At the PBEsol level, rhombohedral Sn₂Zn₃SSe₄ (R3m) shows a cell volume (hexagonal axes, Z = 3) of 623.2 Å³. According to LDA, CaTiF6 (Fm-3m) has a cell volume of 532.6 Å³ and a number of formula units Z of 4. According to RPBE, tetragonal Al₂Rh (P4/mmm) has a cell volume of 52.22 Å³ and a number of atoms in the cell of 3. At the r²SCAN+rVV10 level, tetragonal TaNi₅Bi₂ (I4/mmm) shows a cell volume of 261.0 Å³, a number of formula units Z of 2 and a volume per atom of 16.31 Å³. At the SevenNet-0 (machine-learned potential) level, scheelite-type lutetium orthovanadate (I4₁/a) shows a cell volume of 278.0 Å³ and a number of formula units Z of 4. At the r²SCAN level, trigonal SnSi₂CGe₂ (P3m1) shows a cell volume (Z = 1) of 116.8 Å³ and a volume per atom of 19.46 Å³. According to PET-MAD-S 1.6+D3(BJ) (machine-learned potential), BaCu2GeSe4 (I222) has a cell volume (Z = 2) of 402.5 Å³. At the MACE-MPA-0 (machine-learned potential) level, triclinic Sn₄Ge₁₀SiC (P1) shows a cell volume (16 atoms) of 388.1 Å³. At the PET-OMat-S (machine-learned potential) level, tetragonal AuCuP (P4/nmm) shows a cell volume (6 atoms) of 97.06 Å³. According to r²SCAN, tetragonal Pd₆Zn₅ (I4/mmm) has a cell volume of 308.2 Å³ and a number of formula units Z of 2. At the PET-OMat-S (machine-learned potential) level, MgZn4S5 (R3m) shows a cell volume (hexagonal axes) of 623.0 Å³ and a number of atoms in the cell of 30. According to PET-OMat-S (machine-learned potential), zinc-blende ZnO has a cell volume of 99.17 Å³ and a number of formula units Z of 4. According to PBEsol, AlB2-type magnesium diboride has a cell volume (Z = 1) of 28.44 Å³. According to PBE, CdHgZr2S6 (R32) has a cell volume (hexagonal axes) of 686.3 Å³ and a number of atoms in the cell of 30. At the PBE level, Pt2Si (I4/mmm) shows a cell volume of 94.80 Å³, a number of atoms in the cell of 6 and a volume per atom of 15.80 Å³. At the r²SCAN level, ScMg2Al20 (Amm2) shows a cell volume of 1527 Å³ and a number of atoms in the cell of 92.